Calculated properties

formula, space group, functional, mean nearest-neighbour (NN) distance of tin for a coordination number of 6 [angstrom]
Ti3SnO8, Immm, r²SCAN, 2.047